Calculated properties

1. Al11IrSr [C2/m]: r2SCAN (remark: metallic, and in good metals electrons carry most of the heat) bulk over shear modulus 1.88, longitudinal sound speed 5.97 km/s, transverse sound speed 3.33 km/s, mean sound speed 3.71 km/s, Debye temperature 427 K, minimum lattice thermal conductivity 1.0 W/(m K)
2. AgCd2GaSe4 [I-42m], antisite Ag on the Cd sublattice (AgCd), in the growth that favours it most: r2SCAN+rVV10 with HSE06 band edges formation energy with Fermi level in mid gap 0.39 eV
3. Bi2In2Sc5 [Cmce]: r2SCAN+rVV10 field gradient Vzz (In) 8.51 ×10²¹ V/m², field gradient's asymmetry (In) 0.05, quadrupole coupling size (In) 159 MHz, highest NQR line (In) 26.5 MHz, field gradient Vzz (Bi) 6.05 ×10²¹ V/m², field gradient's asymmetry (Bi) 0.94
4. Al3Ga2P5(100) surface [C2], 12.9 Å film: HSE06 surface electron affinity 4.40 eV